At the r²SCAN + SOC level, electrons in BaSr2Te3 in P-3m1 shows a highest power factor over relaxation time (300 K) of 10 ×10¹⁰ W/(m K² s), a highest power factor over relaxation time (600 K) of 28 ×10¹⁰ W/(m K² s) and a highest power factor over relaxation time (900 K) of 48 ×10¹⁰ W/(m K² s).

According to TASK, CoRh3Sb4S4 in #146 (keeping the CoRh3As4S4 lattice) has a calculated band gap of 1.05 eV.

At the r²SCAN+rVV10 level, Bi3AsSe2 in #15 shows a permittivity at 633 nm (ε1) of -20 and a permittivity at 633 nm (ε2) of 42.

At the DFT-PBEsol level, WCo3Al2 in #123 (biaxial ε∥ = +0.75%, (001) plane) shows a density of states within about 0.2 eV of the Fermi level of 0.476 states/eV per atom, an energy relative to the unstrained cell of 1.696 meV/atom and a mean in-plane stress, positive in tension of 2.970 GPa.